DFT results

Cu<sub>3</sub>SnS<sub>4</sub> (P-43m, No. 215) | r2SCAN | unit cell volume (8 atoms): 153.7 Å³
Mo3ReS8 (P-6m2) | PBE+D3(BJ) | unit cell volume (12 atoms): 205.4 Å³